DFT results

[r²SCAN+rVV10] tetragonal Bi5ZnSr8 (space group I-4, #82): Bader volume averaged over Sr sites = 22.6 Å3, Bader volume averaged over Zn sites = 46.1 Å3, Bader volume averaged over Bi sites = 57.7 Å3
[r²SCAN] monoclinic Ta5Y11O28 (space group Pm, #6): pressure derivative of the band gap = -5.3 meV/GPa, theoretical volume deformation potential of the band gap a_V = 0.92 eV, theoretical dE_g^dir/d ln V = 0.16 eV, bulk modulus = 174 GPa
[HSE06+D3(BJ)] ZrSn3S7Se (space group P3m1), +3.38% shear strain between [11-20] and [1-100] (remark: without LO-TO splitting): highest phonon wavenumber at q = 0 (without LO–TO splitting) = 373 1/cm
[r²SCAN+rVV10] orthorhombic SnScAuSe3 (space group Pnma, #62): E_above_hull = 116 meV/atom, E_coh per atom = 4.16 eV per atom, density = 6.72 g/cc, spin-orbit-corrected formation energy per atom = -0.888 eV per atom